First-principles data

Na3BSe3 [P63/m]; r²SCAN; cell volume V (14 atoms): 358.4 Å³
YPSe3 [P21]; r²SCAN+rVV10; cell volume V: 1024 Å³; number of atoms in the cell: 40; volume per atom: 25.59 Å³
chalcopyrite copper gallium sulfide [I-42d]; LDA; cell volume V (16 atoms): 287.6 Å³
Ba6Tc3O14 [P3]; r²SCAN; cell volume V (Z = 1): 416.8 Å³
Fe3InAl2 [P4/mmm]; r²SCAN (remark: doubtful); cell volume V: 82.22 Å³; number of formula units Z: 1
Cs2Hg2Br2I3Cl [Pm]; GAM; cell volume V: 489.0 Å³; number of atoms in the cell: 10
LiMgTlF4 [I4mm]; mBEEF; cell volume V: 220.2 Å³; number of formula units Z: 2
MoNb7N8 [Pmmm]; MACE-MPA-0 (machine-learned potential); cell volume V (Z = 1): 175.9 Å³
V3In2Sn5 [Amm2]; r²SCAN; cell volume V: 451.2 Å³; number of formula units Z: 2
FeCo2Pt [P4/mmm]; optB88-vdW; cell volume V (4 atoms): 49.66 Å³
SnSi2CGe2 [I-4m2]; RPBE; cell volume V: 245.3 Å³; number of atoms in the cell: 12; volume per atom: 20.44 Å³
ZrNbC2 [R3m]; PET-OMat-S (machine-learned potential); cell volume V (hexagonal axes, Z = 3): 150.2 Å³; volume per atom: 12.52 Å³
BaAu6Sb2 [P4/mmm]; r²SCAN; cell volume V: 210.3 Å³; number of formula units Z: 1
Cs6Au2Br3Cl [C2/m]; r²SCAN+rVV10; cell volume V: 1094 Å³; number of formula units Z: 2
Pb3MgS4 [Pmn21]; PET-MAD-S 1.6 (machine-learned potential); cell volume V (16 atoms): 403.3 Å³; volume per atom: 25.21 Å³
BeAl7Ta16O48 [Cmmm]; r²SCANh; cell volume V: 1524 Å³; number of formula units Z: 2